Gd2Ni2Cl (P-6m2) was studied in Boltzmann equation in r2SCAN+rVV10 (remark: without scattering by electrons or spins; metallic, and in good metals electrons carry most of the heat; the lattice part leaves out scattering by electrons, so may be too high), where its r2SCAN Boltzmann-transport lattice thermal conductivity anisotropy (highest/lowest direction) at 300 K equals 2.70, its minimum principal component of κ$_{ph}$(300 K) from the BTE at the r²SCAN level equals 0.70 W/(m·K) and its average lattice thermal conductivity at 300 K from the Boltzmann transport equation with r2SCAN equals 1.49 W/(m·K). Within Boltzmann equation in r2SCAN, AgZnMn$_4$Se$_8$ (#216) (remark: without scattering by electrons or spins; metallic, and in good metals electrons carry most of the heat; the lattice part leaves out scattering by electrons, so may be too high) is found to have a r2SCAN Boltzmann-transport lattice thermal conductivity anisotropy (highest/lowest direction) at 300 K of 1.00, a minimum principal component of κ$_{ph}$(300 K) from the BTE at the r²SCAN level of 2.31 W/(m·K) and an average lattice thermal conductivity at 300 K from the Boltzmann transport equation with r2SCAN of 2.31 W/(m·K). In2SnS (I-42d) was studied in Boltzmann equation in r2SCAN (remark: without scattering by electrons), where its r2SCAN Boltzmann-transport lattice thermal conductivity anisotropy (highest/lowest direction) at 300 K equals 1.07, its minimum principal component of κ$_{ph}$(300 K) from the BTE at the r²SCAN level equals 4.13 W/(m·K) and its average lattice thermal conductivity at 300 K from the Boltzmann transport equation with r2SCAN equals 4.33 W/(m·K). ordered Mg$_{0.125}$Zn$_{0.875}$O (#156) was studied in Boltzmann equation in r2SCAN, where its r2SCAN Boltzmann-transport lattice thermal conductivity anisotropy (highest/lowest direction) at 300 K equals 1.18, its minimum principal component of κ$_{ph}$(300 K) from the BTE at the r²SCAN level equals 27.21 W/(m·K), its ⟨Γ/ω⟩ (phonon BTE, r2SCAN, 300 K) equals 0.90 % and its average lattice thermal conductivity at 300 K (r2SCAN) equals 28.8 W/(m·K). Within Boltzmann equation in r2SCAN, Sr3Fe2O5 (Immm) (remark: without scattering by spins) is found to have a r2SCAN Boltzmann-transport lattice thermal conductivity anisotropy (highest/lowest direction) at 300 K of 1.64, a minimum principal component of κ$_{ph}$(300 K) from the BTE at the r²SCAN level of 3.85 W/(m·K) and an average lattice thermal conductivity at 300 K (r2SCAN) of 5 W/(m·K). Within Boltzmann equation in r2SCAN, ordered GaSb$_{0.125}$P$_{0.875}$ (#216) is found to have a r2SCAN Boltzmann-transport lattice thermal conductivity anisotropy (highest/lowest direction) at 300 K of 1.00, a minimum principal component of κ$_{ph}$(300 K) from the BTE at the r²SCAN level of 37.01 W/(m·K), a ⟨Γ/ω⟩ (phonon BTE, r2SCAN, 300 K) of 0.65 % and an average lattice thermal conductivity at 300 K (r2SCAN) of 37.0 W/(m·K). Within Boltzmann equation in r2SCAN, Mg$_{30}$CdZnO$_{32}$ (#123) is found to have a r2SCAN Boltzmann-transport lattice thermal conductivity anisotropy (highest/lowest direction) at 300 K of 1.06, a κ$_{lat}$ along the lowest-conductivity axis (T = 300 K, r²SCAN) of 20.4 W/(m·K), a ⟨Γ/ω⟩ (phonon BTE, r2SCAN, 300 K) of 0.94 % and an average lattice thermal conductivity at 300 K from the Boltzmann transport equation with r2SCAN of 21.22 W/(m·K).